Q: What does PBE+D3 give for USi2 (space group #141)?
A: The cell volume V is 208.7 Å³ and the number of formula units Z is 4.

Task: estimate the MS2 result for Fe4TiSi3 (space group #123).
Answer: cell volume V 85.44 Å³ and number of formula units Z 1

Q: What does PET-OMat-S (machine-learned potential) give for ordered In0.5Ga0.5P0.5Sb0.5 (space group #160)?
A: The cell volume V (hexagonal axes) is 337.7 Å³, the number of atoms in the cell is 12 and the volume per atom is 28.14 Å³.

Task: estimate the MACE-MPA-0 (machine-learned potential) result for HgMn3STe3 (space group #38) (remark: not the ground state).
Answer: cell volume V 501.0 Å³ and number of atoms in the cell 16

Task: estimate the PBEsol result for CaPd2Cd (space group #225).
Answer: cell volume V (16 atoms) 293.7 Å³ and volume per atom 18.36 Å³

Task: estimate the r²SCAN+D3(BJ) result for NpO2F2 (space group #166).
Answer: cell volume V (hexagonal axes) 231.9 Å³, number of atoms in the cell 15 and volume per atom 15.46 Å³

Q: What does PBE0 give for CaBeF4 (space group #88)?
A: The cell volume V is 263.4 Å³ and the number of formula units Z is 4.

Task: estimate the PBEsol result for Cs2PbCdCl6 (space group #123).
Answer: cell volume V (10 atoms) 320.3 Å³

Task: estimate the HSE06 result for Sm2Rh6BC (space group #225).
Answer: cell volume V (40 atoms) 582.6 Å³

Q: What does r2SCAN give for LaFeN2 (space group I-42d)?
A: The cell volume V is 229.1 Å³ and the number of atoms in the cell is 16.

Q: What does SevenNet-0 (machine-learned potential) give for Y2ZnGeO6 (space group #148)?
A: The cell volume V (hexagonal axes, Z = 3) is 350.6 Å³.

Task: estimate the r2SCAN result for La3Bi (space group #221).
Answer: cell volume V (Z = 1) 130.2 Å³ and volume per atom 32.55 Å³

Task: estimate the SevenNet-0 (machine-learned potential) result for wurtzite BeO (space group P63mc).
Answer: cell volume V 28.03 Å³ and number of formula units Z 2

Task: estimate the SevenNet-l3i5 (machine-learned potential) result for HfPtSi (space group #62).
Answer: cell volume V 195.4 Å³ and number of formula units Z 4

Task: estimate the r²SCAN+D3(BJ) result for NbV2MoB4 (space group #38).
Answer: cell volume V 157.0 Å³ and number of formula units Z 2

Task: estimate the r2SCAN result for IrPtGeSi (space group #31).
Answer: cell volume V (8 atoms) 121.9 Å³